Simulation summary

HSEsol gives BaSb₂Te₄ [P2₁/c] (remark: the crystal is unstable) a negative of the reaction energy for O₂ uptake of 5.07 eV per molecule.